DFT results

Crystal  Space group  System  Functional  Remark  Result
Co2AlRh3Se2S6(0001) surface  R-3m, rhombohedral  -  r²SCAN+rVV10  -  surface ionisation energy 5.25 eV
La3Bi2Te  Immm, orthorhombic  -  r²SCAN+rVV10  -  mean energy of the filled bismuth 6p states measured from the Fermi level -2.33 eV; number of 5s electrons per tellurium atom in filled states 1.6; mean energy of the filled tellurium 5s states measured from the Fermi level -12.09 eV; number of 5p electrons per tellurium atom in filled states 4.4; mean energy of the filled tellurium 5p states measured from the Fermi level -3.86 eV
a-Be2Nb2O7/4H-SiC stack  -  -  r²SCAN with hybrid band edges  a learned potential made the glass  hole tunneling barrier 2.845 eV
Rb2Te3  Pnma  -  r²SCAN+rVV10  -  ratio of bulk to shear moduli (K/G) 1.95; longitudinal speed of sound 2.40 km/s; shear wave velocity 1.33 km/s; Debye-averaged speed of sound 1.48 km/s; Debye temp. 129 K; amorphous limit of the lattice thermal conductivity 0.24 W/m-K
Ni3Ti-type ZrPd3(0001) surface  -  d_slab = 16.1 Å  r2SCAN meta-GGA  -  E_surf 1.78 J m-2
La3ScTe4  Cmmm, orthorhombic  -  r²SCAN+rVV10  -  mean atomic volume 31.6 Å³ per atom
LiIrSn4(001) surface  I4/mcm, tetragonal  -  PET-MAD  -  machine learning force field (MLFF) energy of nondissociative H2O adsorption at MLFF-relaxed geometries -0.66 eV
BaCdAsF  P4/nmm  -  r2SCAN meta-GGA  -  mean net atomic charge of Ba from Bader analysis 1.57 e; mean net atomic charge of Cd from Bader analysis 0.43 e; mean net atomic charge of As from Bader analysis -1.14 e; mean net atomic charge of F from Bader analysis -0.86 e
beta-K2Hg3Ge2S8  -  -  r²SCAN and r²SCAN+rVV10  -  largest ωLO among the polar modes 428 cm-1
Hf6Sn2C  Fm-3m, cubic  -  DFT (PBEsol)  -  enthalpy of formation -0.45 eV atom⁻¹
Sc2RuSn  F-43m, cubic  -  r2SCAN meta-GGA  -  D_calc 7.04 g/cm3; ΔE vs. competing phases 136 meV per atom; cohesive energy 4.95 eV atom⁻¹
CoNi3Pd4  C2/m, monoclinic  -  r²SCAN + spin-orbit coupling  -  hardness parameter κ 0.68; theoretical (BH)_max 93 kJ/m³; spin-only magnetisation 0.68 T
C24H32N6NiO12  P-1  -  r²SCAN+rVV10  -  saturation magnetic polarisation Js 0.036 T
HfThCl8  I-4m2, tetragonal  -  r2SCAN meta-GGA  -  ε(0) 14.2
Rb3LiPu2Se6  C2/m  -  r²SCAN+rVV10  -  magnitude of the spin contribution to the plutonium magnetic moment in the presence of SOC 3.99 Bohr magnetons; net spin magnetic moment including spin–orbit interaction 7.75 μB per formula unit
columbite-type MgNb2O6  -  W_Nb defect  DD-RSH-CAM  further charges may be stable  photoluminescence linewidth at 300 K for recombination of a valence-band hole with the defect in charge state 0 0.81 eV